r2SCAN predicts that tetragonal K2MnH5 (P4/mmm) has a K-site Vzz of 3.49 ×10²¹ V/m², an EFG asymmetry parameter η at the K site of 0.35, a magnitude of e²qQ/h at the K site of 5.08 MHz, a maximum potassium nuclear quadrupole resonance (NQR) frequency of 2.59 MHz, a Mn-site Vzz of 0.106 ×10²¹ V/m² and an EFG asymmetry parameter η at the Mn site of 0.00. r2SCAN predicts that orthorhombic FeNi2Pt6 (Fmmm) has an average Fe Bader charge of 0.98 e, an average Ni Bader charge of 0.43 e and an average Pt Bader charge of -0.31 e. MACE-MPA-0 (machine-learned potential) gives tetragonal LaYBiO2 (P4/mmm) a minimum optical phonon frequency ω_min at the Γ point (imaginary modes negative) of 26.15 cm⁻¹. PET-OMAD-S (machine-learned potential) predicts that tetragonal Li2ScAlO4 (I-42m) has a minimum optical phonon frequency ω_min at the Γ point (imaginary modes negative) of 250.8 cm⁻¹, an average lattice thermal conductivity at 300 K of 15.17 W m⁻¹ K⁻¹, a κL (⊥ c, 300 K) of 18.36 W m⁻¹ K⁻¹, a lattice contribution to the c-axis thermal conductivity at 300 K of 8.800 W m⁻¹ K⁻¹ and an average κL at 300 K (isotopically pure) of 15.29 W m⁻¹ K⁻¹. r2SCAN+U and HSE06 gives tetragonal CrGeSbO6 (P42nm) (remark: signs depend on the cell's orientation) a piezoelectric strain tensor component d15 of -0.2 pC/N, a piezoelectric strain tensor component d31 of 0.0 pC/N and a piezoelectric strain tensor component d33 of 0.0 pC/N. r2SCAN predicts that orthorhombic La2Au3Ga5 (Ibam) has a La 5d projected DOS at the Fermi level (states/eV per La atom) of 0.76, a La 4f projected DOS at the Fermi level (states/eV per La atom) of 0.10, an Au 5d projected DOS at the Fermi level (states/eV per Au atom) of 0.11, a Ga 4s projected DOS at the Fermi level (states/eV per Ga atom) of 0.046 and a Ga 4p projected DOS at the Fermi level (states/eV per Ga atom) of 0.31. r2SCAN predicts that TaCoRh2 (P4/mmm) has an interband contribution to ε2 at 0.5 eV of 26, an interband contribution to ε2 at 0.75 eV of 25, an interband contribution to ε2 at 1 eV of 15, an interband contribution to ε2 at 1.25 eV of 20, an interband contribution to ε2 at 1.5 eV of 27 and an interband contribution to ε2 at 2 eV of 39. r2SCAN predicts that monoclinic Pd8Si2As (C2/m) has a B0 of 170 GPa. HSE06 gives monoclinic Ga2VMoO6 (C2/c) a theoretical minimum direct energy gap of 2.31 eV. r2SCAN+rVV10 gives monoclinic CaN2F2 (C2/m) (remark: elastically unstable) an elastic stiffness C46 of -3.9 GPa. r2SCAN gives tetragonal Pt2CuZn (I4/mmm) a B0 of 205 GPa. r2SCAN-L gives a neutral vacant tellurium site (Va_{Te}) (site 1 of 3) in rhombohedral Cd4STe3 (R3m) (periodic cell with 32 atoms) a theoretical widest DOS gap near the Fermi level EF of 0.632 eV and a theoretical HOMO-LUMO gap of 0.632 eV. HSE06 with spin–orbit coupling gives holes in Cs3(NH3)4F3 (I-43d) (remark: The holes are so heavy that they may hop rather than move in bands, which the calculation assumes) a Seebeck coefficient S at T = 600 K and doping concentration 1e+18 cm⁻³ of 818 μV/K, a Seebeck coefficient S at T = 600 K and doping concentration 1e+19 cm⁻³ of 620 μV/K, a Seebeck coefficient S at T = 600 K and doping concentration 1e+20 cm⁻³ of 421 μV/K and a Seebeck coefficient S at T = 600 K and doping concentration 1e+21 cm⁻³ of 223 μV/K. PBEsol gives substitutional barium on the yttrium site (Ba_{Y}) (site 1 of 2) in monoclinic Y6PAs5 (C2/m) (substituted fraction x = 1/18) a density of states N(E) averaged over approximately EF ± 0.4 eV of 0.199 states/eV per atom. r2SCAN+D3(BJ) predicts that monoclinic TaPtSe3Te (Cm) has a minimum optical phonon frequency ω_min at the Γ point (imaginary modes negative) of 68.16 cm⁻¹. HSE06 with spin–orbit coupling predicts that electrons in the conduction band of pectolite (NaCa2Si3O8(OH)) has a Seebeck coefficient S at T = 900 K and doping concentration 1e+18 cm⁻³ of -540 μV/K, a Seebeck coefficient S at T = 900 K and doping concentration 1e+19 cm⁻³ of -344 μV/K and a Seebeck coefficient S at T = 900 K and doping concentration 1e+20 cm⁻³ of -161 μV/K.